At the DFT-HSE06 level, InGaPSb (space group P3m1) (+2.25% shear strain between [0001] and [1-100]) shows a theoretical VBM–CBM gap of 0.55 eV.